DFT results

r²SCAN+U predicts that Li3Mn2FeO6 [C2/m, monoclinic] has a unit-cell volume (Z = 2) of 218.6 Å³ and a volume per atom of 9.110 Å³.
r²SCAN0 gives NaNO2 [Imm2, orthorhombic] a unit-cell volume (Z = 2) of 102.1 Å³.
PET-OMat-S (machine-learned potential) gives ScAl2B6 [P6/mmm, hexagonal] a unit-cell volume of 80.45 Å³ and a number of formula units Z of 1.
rigid-ion Morse (force field) gives Ba2SrZr3O9 [P4/mmm, tetragonal] a unit-cell volume of 219.7 Å³ and a number of formula units Z of 1.